First-principles data

Crystal & Symmetry & Method & Result \\
\hline
monoclinic palladium telluride (PdTe$_{5}$) & P2/m & r²SCAN & solar absorptivity of a planar surface 29 %; Q$_{LSP}$ (−ε′/ε″) at 532 nm 0.57; R at 532 nm 68 %; daylight transmittance at a film thickness of 10 nm 22 % \\
tetragonal Zr-Ir compound Zr$_{2}$Ir & I4/mcm & r2SCAN+rVV10 & solar absorptivity of a planar surface 41 %; Q$_{LSP}$ (−ε′/ε″) at 633 nm 0.00; R at 633 nm 55 %; daylight transmittance at a film thickness of 10 nm 21 %; reflectance contrast between polarisations at 633 nm 5 points; average interband ε$_{2}$ from 800 to 2500 nm 49.7 \\
orthorhombic scandium palladium germanide (ScPdGe) & Pnma & r²SCAN & solar absorptivity of a planar surface 49 %; Q$_{LSP}$ (−ε′/ε″) at 633 nm 0.00; R at 633 nm 49 % \\
hexagonal Mg-Pd-Al compound MgPdAl & P-62m & r²SCAN & solar absorptivity of a planar surface 28 %; Q$_{LSP}$ (−ε′/ε″) at 532 nm 0.92; R at 532 nm 66 %; daylight transmittance at a film thickness of 10 nm 32 % \\
hexagonal Y$_{2}$CI & P6$_{3}$/mmc & r2SCAN+rVV10 & solar absorptivity of a planar surface 66 %; Q$_{LSP}$ (−ε′/ε″) at 633 nm 0.00; R at 633 nm 27 % \\
tetragonal zirconium tin telluride (ZrSnTe) & P4/nmm & r²SCAN & solar absorptivity of a planar surface 52 %; Q$_{LSP}$ (−ε′/ε″) at 300 nm 0.21; R at 300 nm 54 %; daylight transmittance at a film thickness of 10 nm 22 %; reflectance contrast between polarisations at 300 nm 4 points \\
orthorhombic Sr-Pd-In compound SrPdIn & Pnma & r²SCAN & solar absorptivity of a planar surface 40 %; Q$_{LSP}$ (−ε′/ε″) at 633 nm 0.26; R at 633 nm 52 %; daylight transmittance at a film thickness of 10 nm 32 %; reflectance contrast between polarisations at 633 nm 15 points \\
tetragonal Ba-Cu-Ga compound BaCuGa$_{3}$ & I4mm & r2SCAN+rVV10 & solar absorptivity of a planar surface 37 %; Q$_{LSP}$ (−ε′/ε″) at 532 nm 0.30; R at 532 nm 54 %; daylight transmittance at a film thickness of 10 nm 31 %; reflectance contrast between polarisations at 532 nm 23 points \\
hexagonal TaSeS & P6$_{3}$/mmc & r²SCAN & solar absorptivity of a planar surface 62 %; daylight transmittance at a film thickness of 200 nm 5 % \\
orthorhombic yttrium ruthenium boride (YRu$_{2}$B$_{2}$) & Fddd & r²SCAN & solar absorptivity of a planar surface 48 %; Q$_{LSP}$ (−ε′/ε″) at 633 nm 0.00; R at 633 nm 52 %; daylight transmittance at a film thickness of 10 nm 23 %; reflectance contrast between polarisations at 633 nm 6 points; average interband ε$_{2}$ from 800 to 2500 nm 23.4 \\
cubic Pt-In-Ga compound PtInGa & F-43m & r²SCAN & solar absorptivity of a planar surface 24 %; Q$_{LSP}$ (−ε′/ε″) at 633 nm 2.15; R at 633 nm 80 %; daylight transmittance at a film thickness of 10 nm 51 %; reflectance contrast between polarisations at 633 nm 0 points; principal plasma energy ratio ħω_p,mid/ħω_p,max 1 \\
rhombohedral cadmium niobium sulfide (Cd$_{2}$NbS$_{2}$) & R3m & r2SCAN+rVV10 & solar absorptivity of a planar surface 45 %; Q$_{LSP}$ (−ε′/ε″) at 633 nm 0.11; R at 633 nm 42 % \\